{"compound": "Al3Ga2Zn", "space_group": "P-1, triclinic", "method": "r2SCAN", "nearest neighbours (Zn–Al) [Å]": 2.72, "nearest neighbours (Ga–Al) [Å]": 2.80}